First-principles data

Calculations on TiSn2 in I4/mcm, No. 140 with r2SCAN yield a mean Bader basin volume V_Bader of Ti of 12.3 Å3 and a mean Bader basin volume V_Bader of Sn of 28.8 Å3.

With r2SCAN, we obtain for MgCo4Si6 in I-42m, No. 121 a mean Bader basin volume V_Bader of Mg of 5.6 Å3, a mean Bader basin volume V_Bader of Co of 13.8 Å3 and a mean Bader basin volume V_Bader of Si of 13.8 Å3.

With r2SCAN, we obtain for Fe5Co6Ge in Immm, No. 71 a mean Bader basin volume V_Bader of Fe of 10.8 Å3, a mean Bader basin volume V_Bader of Co of 11.8 Å3 and a mean Bader basin volume V_Bader of Ge of 13.8 Å3.

With r²SCAN+rVV10, we obtain for TlCaInSe3 in Cmcm, No. 63 a mean Bader basin volume V_Bader of Tl of 31.3 Å3, a mean Bader basin volume V_Bader of Ca of 13.9 Å3, a mean Bader basin volume V_Bader of In of 19.3 Å3 and a mean Bader basin volume V_Bader of Se of 36.6 Å3.

Calculations on La3Sc2Ga4 in C2/m, No. 12 with r2SCAN yield a mean Bader basin volume V_Bader of La of 26.4 Å3, a mean Bader basin volume V_Bader of Sc of 14.3 Å3 and a mean Bader basin volume V_Bader of Ga of 31.7 Å3.

With r2SCAN, we obtain for Ti4Ta2Ga3C3 in C2/c, No. 15 a mean Bader basin volume V_Bader of Ti of 9.5 Å3, a mean Bader basin volume V_Bader of Ta of 14.1 Å3, a mean Bader basin volume V_Bader of Ga of 20.6 Å3 and a mean Bader basin volume V_Bader of C of 12.3 Å3.

With r2SCAN, we obtain for La3Hf2N6 in I4/mmm a mean Bader basin volume V_Bader of La of 19.8 Å3, a mean Bader basin volume V_Bader of Hf of 11.4 Å3 and a mean Bader basin volume V_Bader of N of 15.7 Å3.

With r²SCAN+rVV10, we obtain for Sr3Sb2O in Cmcm, No. 63 a mean Bader basin volume V_Bader of Sr of 20.1 Å3, a mean Bader basin volume V_Bader of Sb of 48.3 Å3 and a mean Bader basin volume V_Bader of O of 18.5 Å3.

Calculations on Sr2ErRuO6 in P21/c with r2SCAN yield a mean Bader basin volume V_Bader of Sr of 16.4 Å3, a mean Bader basin volume V_Bader of Er of 12.1 Å3, a mean Bader basin volume V_Bader of Ru of 9.7 Å3 and a mean Bader basin volume V_Bader of O of 13.4 Å3.

Calculations on C6H4BrNO2Pb in C2/c, No. 15 with r²SCAN+rVV10 yield a mean Bader basin volume V_Bader of N of 13.7 Å3, a mean Bader basin volume V_Bader of H of 5.9 Å3, a mean Bader basin volume V_Bader of Pb of 25.8 Å3, a mean Bader basin volume V_Bader of C of 9.1 Å3, a mean Bader basin volume V_Bader of O of 16.3 Å3 and a mean Bader basin volume V_Bader of Br of 40.2 Å3.

Calculations on HgZr(AsO4)2 in C2/m, No. 12 with r2SCAN yield a mean Bader basin volume V_Bader of Hg of 23.1 Å3, a mean Bader basin volume V_Bader of Zr of 10.0 Å3, a mean Bader basin volume V_Bader of As of 7.8 Å3 and a mean Bader basin volume V_Bader of O of 16.4 Å3.

With r2SCAN, we obtain for Nb3Mo2 in I4/mmm, No. 139 a mean Bader basin volume V_Bader of Nb of 15.9 Å3 and a mean Bader basin volume V_Bader of Mo of 18.4 Å3.

With r2SCAN, we obtain for Mg8IrPd2 in Immm, No. 71 a mean Bader basin volume V_Bader of Mg of 6.9 Å3, a mean Bader basin volume V_Bader of Ir of 54.0 Å3 and a mean Bader basin volume V_Bader of Pd of 44.4 Å3.

With r2SCAN, we obtain for Sr2Pt4Sn3Si in P-4m2, No. 115 a mean Bader basin volume V_Bader of Sr of 18.7 Å3, a mean Bader basin volume V_Bader of Pt of 26.4 Å3, a mean Bader basin volume V_Bader of Sn of 20.4 Å3 and a mean Bader basin volume V_Bader of Si of 17.1 Å3.

Calculations on Nb2MoB6 in P6/mmm with r2SCAN yield a mean Bader basin volume V_Bader of Nb of 11.3 Å3, a mean Bader basin volume V_Bader of Mo of 12.1 Å3 and a mean Bader basin volume V_Bader of B of 7.8 Å3.

Calculations on Sc5MgIn6 in Immm, No. 71 with r2SCAN yield a mean Bader basin volume V_Bader of Sc of 13.8 Å3, a mean Bader basin volume V_Bader of Mg of 7.6 Å3 and a mean Bader basin volume V_Bader of In of 31.7 Å3.

Calculations on chalcopyrite-type zinc silicon phosphide with r2SCAN yield a mean Bader basin volume V_Bader of Zn of 14.2 Å3, a mean Bader basin volume V_Bader of Si of 8.7 Å3 and a mean Bader basin volume V_Bader of P of 26.4 Å3.

With r²SCAN+rVV10, we obtain for CmAt3 in R-3, No. 148 a mean atomic basin volume of curium from Bader analysis of 22.4 Å3 and a mean Bader basin volume V_Bader of At of 54.3 Å3.

With r2SCAN, we obtain for Ca2ScTaO6 in P21/m, No. 11 a mean Bader basin volume V_Bader of Ca of 11.6 Å3, a mean Bader basin volume V_Bader of Sc of 8.2 Å3, a mean Bader basin volume V_Bader of Ta of 8.9 Å3 and a mean Bader basin volume V_Bader of O of 13.6 Å3.

Calculations on Ca2GeO4 in P21/c with r2SCAN yield a mean Bader basin volume V_Bader of Ca of 11.8 Å3, a mean Bader basin volume V_Bader of Ge of 7.8 Å3 and a mean Bader basin volume V_Bader of O of 15.0 Å3.

Calculations on C14H11N3S2 in P-1 with r²SCAN+rVV10 yield a mean Bader basin volume V_Bader of C of 9.8 Å3, a mean Bader basin volume V_Bader of H of 6.2 Å3, a mean Bader basin volume V_Bader of N of 13.9 Å3 and a mean Bader basin volume V_Bader of S of 26.9 Å3.

With r2SCAN, we obtain for C14 TiMn2 a mean Bader basin volume V_Bader of Ti of 11.5 Å3 and a mean Bader basin volume V_Bader of Mn of 15.5 Å3.

With r2SCAN, we obtain for MoFe2Pt in I-4m2, No. 119 a mean Bader basin volume V_Bader of Mo of 13.8 Å3, a mean Bader basin volume V_Bader of Fe of 11.0 Å3 and a mean Bader basin volume V_Bader of Pt of 18.6 Å3.

Calculations on Au3Sb2F18 in P21/c, No. 14 with r²SCAN+rVV10 yield a mean Bader basin volume V_Bader of Au of 17.0 Å3, a mean Bader basin volume V_Bader of Sb of 8.3 Å3 and a mean Bader basin volume V_Bader of F of 14.0 Å3.